crystal	space group	theory	remark	result
VMnAg5	Cm	DFT-PBEsol	not the ground state	magnetic moment 6.61 μB per formula unit
Li2PdBe	F-43m	DFT-r2SCAN	-	net magnetisation per formula unit 0.00 μB